Calculated properties

Pb2CdS3 (Immm) | HSE | unit cell volume (Z = 2): 293.9 Å³ | volume per atom: 24.49 Å³
HgCdSTe (R3m) | DFT-LDA | unit cell volume (hexagonal axes): 672.7 Å³ | number of atoms in the cell: 24
BaMg₆Ag₄ (P6̄m2) | vdW-DF-cx | unit cell volume: 245.8 Å³ | number of atoms in the cell: 11 | volume per atom: 22.34 Å³
Sc3As2S (Immm) | MS-B86bl | unit cell volume: 239.1 Å³ | number of formula units Z: 2 | volume per atom: 19.93 Å³
Sr2GaV2O9 (P21/m) | r²SCAN+U | unit cell volume: 374.1 Å³ | number of atoms in the cell: 28
PdAsP (P213) | r²SCAN | unit cell volume (Z = 4): 203.8 Å³
Mo₄GaSe₄S₄ (Cm) | GGA-PBEsol | unit cell volume (26 atoms): 479.7 Å³
LiMn₃O₂(BO₃) (Ama2) | r²SCAN+U | unit cell volume: 483.2 Å³ | number of formula units Z: 4
Sr₃MgPdO₆ (R3̄c) | r²SCAN | unit cell volume (hexagonal axes): 885.7 Å³ | number of atoms in the cell: 66
In₃P₂As (I4̄m2) | r²SCAN | unit cell volume (Z = 2): 319.6 Å³
germanium ditelluride (GeTe₂) (I4̄2d) | GGA-PBEsol | unit cell volume: 381.8 Å³ | number of atoms in the cell: 12
rhombohedral B₁₃C₂ | GGA-PBE | unit cell volume (hexagonal axes, 45 atoms): 335.5 Å³